Simulation summary

compound  symmetry  system  theory  Sommerfeld constant [mJ/(mol K²)]
CoAlSi  P4/nmm  -  PBEsol+DMFT  3.915
W2VCN2 (11-20) surface  P-6m2  slab thickness = 5.7 Å  PBEsol+DMFT  9.384
Rh3PtCo4  R3m  -  PBEsol+DMFT  90.40
Al4Pt3Ni3Co2  Pm  1:1 superlattice  PBEsol+DMFT  36.10
Fe2As2SbP  C2/m  -  PBEsol+DMFT  7.776
La4Ni8AgAuSb6  I-42m  -  PBEsol+DMFT  34.24
Z-phase CrNbN  -  +1.5% shear, axes [100] and [001]  PBEsol+DMFT  3.225
GaAlV6  Pm-3  1:1 superlattice  PBEsol+DMFT  61.296
Mn2VNb  P4/mmm  -  PBEsol+DMFT  3.352
Na2VS2F  C2/m  at 16 GPa  PBEsol+DMFT  4.734
MoWSn2S8  P3m1  -  PBEsol+DMFT  1.49
Ga4Ti2Er  I4/mmm  (001)-plane biaxial strain: +0.5%  PBEsol+DMFT  15.064
InAl2Co5  Cmmm  -  PBEsol+DMFT  113.12
Ni3SnS4  P-43m  -  PBEsol+DMFT  33.504
Mg3Y3RhPd2  P-62m  (10-10) surface, 12.6 Å film  PBEsol+DMFT  16.722
Al2Ni4IrRuC  P4/mmm  uniaxial strain ∥ [110]: +3.6%, transverse dimensions constant  PBEsol+DMFT  16.803
Sc2FeSiGe  Imm2  -  PBEsol+DMFT  9.795
VMoS2Se2  R3m  -2.4% biaxial strain in the (0001) plane, other dimensions held  PBEsol+DMFT  12.216
Sn2NiLa  Cmcm  -  PBEsol+DMFT  5.144
VCo  Pm-3m  uniaxially strained by +0.5% along [110]  PBEsol+DMFT  25.28
Ir4PdNi  Amm2  -  PBEsol+DMFT  21.162
InCo2Y2  C2/c  -  PBEsol+DMFT  18.010
InCuAg2S4  I-42m  (001)-plane biaxial strain: -0.8%  PBEsol+DMFT  16.128
PtCo4Mo  F-43m  (001)-plane biaxial strain: +2%  PBEsol+DMFT  53.988
LaCu2O4  I41/a  -  PBEsol+DMFT  14.252
ZnNi2Fe2Ta  Imm2  1:1 superlattice  PBEsol+DMFT  29.004
ZrTiCN  R3m  uniaxially strained by -0.8% along [1-100]  PBEsol+DMFT  3.172
V3Ag2S6Te  P-62m  -  PBEsol+DMFT  15.12
Al6MoNb  P4/mmm  uniaxially strained by -4.5% along [001]  PBEsol+DMFT  15.576
Zn2TiMg  Fm-3m  -  PBEsol+DMFT  5.180
ZrMoSi  Pnma  -  PBEsol+DMFT  3.951
Ni4W  I4/m  -  PBEsol+DMFT  13.750